Computed values

* Ba2Zn6In [#164]: r2SCAN unscreened plasma energy of free electrons 4.42 eV, least unscreened plasma energy over polarisations 4.05 eV, lowest plasmon 10.24 eV, plasmonic quality −ε1/ε2 at 633 nm 0.67, sunlight absorbed by an opaque piece 31 %, daylight through a 10 nm film 25 %
* Lu4Ir7Ge6 [#229]: r2SCAN unscreened plasma energy of free electrons 2.66 eV, lowest plasmon 17.89 eV, sunlight absorbed by an opaque piece 54 %, daylight through a 10 nm film 21 %, mean interband ε2 from 800 to 2500 nm 11
* Ni5ZnAl6 [#65]: r2SCAN unscreened plasma energy of free electrons 6.10 eV, least unscreened plasma energy over polarisations 5.75 eV, lowest plasmon 17.52 eV, sunlight absorbed by an opaque piece 39 %, daylight through a 10 nm film 23 %, width of hyperbolic range 0.00 eV
* Sr2CaAg3 [#164]: r2SCAN unscreened plasma energy of free electrons 5.01 eV, lowest plasmon 7.11 eV, plasmonic quality −ε1/ε2 at 633 nm 0.01, sunlight absorbed by an opaque piece 36 %, daylight through a 10 nm film 40 %, width of hyperbolic range 0.00 eV
* Nb2WGa2 [#127]: r2SCAN unscreened plasma energy of free electrons 2.77 eV, least unscreened plasma energy over polarisations 2.46 eV, lowest plasmon 19.75 eV, sunlight absorbed by an opaque piece 44 %, daylight through a 10 nm film 22 %, width of hyperbolic range 0.00 eV
* SrCa2Zn2Ga2 [#166]: r2SCAN unscreened plasma energy of free electrons 2.94 eV, least unscreened plasma energy over polarisations 2.30 eV, lowest plasmon 11.55 eV, plasmonic quality −ε1/ε2 at 633 nm 0.31, sunlight absorbed by an opaque piece 46 %, daylight through a 10 nm film 27 %
* uranium monobismuthide [#166]: r2SCAN+rVV10 unscreened plasma energy of free electrons 1.97 eV, least unscreened plasma energy over polarisations 1.77 eV, lowest plasmon 10.58 eV, sunlight absorbed by an opaque piece 60 %, daylight through a 10 nm film 37 %, width of hyperbolic range 0.00 eV
* Sc3Ir2Zn [P4/mmm]: r2SCAN unscreened plasma energy of free electrons 3.77 eV, least unscreened plasma energy over polarisations 3.51 eV, lowest plasmon 13.08 eV, plasmonic quality −ε1/ε2 at 633 nm 0.38, sunlight absorbed by an opaque piece 42 %, daylight through a 10 nm film 35 %
* Sc5PTe5 [#12]: r2SCAN+rVV10 unscreened plasma energy of free electrons 2.96 eV, least unscreened plasma energy over polarisations 2.54 eV, lowest plasmon 16.78 eV, sunlight absorbed by an opaque piece 65 %, daylight through a 10 nm film 42 %, width of hyperbolic range 0.04 eV
* Hf2Rh2In [#127]: r2SCAN unscreened plasma energy of free electrons 3.97 eV, least unscreened plasma energy over polarisations 3.82 eV, lowest plasmon 13.56 eV, sunlight absorbed by an opaque piece 42 %, daylight through a 10 nm film 27 %, width of hyperbolic range 0.00 eV
* YRh2PdGa4 [R-3m]: r2SCAN unscreened plasma energy of free electrons 4.59 eV, least unscreened plasma energy over polarisations 2.79 eV, lowest plasmon 16.94 eV, plasmonic quality −ε1/ε2 at 633 nm 0.23, sunlight absorbed by an opaque piece 40 %, daylight through a 10 nm film 35 %
* Pd2Pt3Sb2 [#12]: r2SCAN unscreened plasma energy of free electrons 4.34 eV, least unscreened plasma energy over polarisations 3.64 eV, lowest plasmon 13.62 eV, plasmonic quality −ε1/ε2 at 633 nm 0.27, sunlight absorbed by an opaque piece 38 %, daylight through a 10 nm film 26 %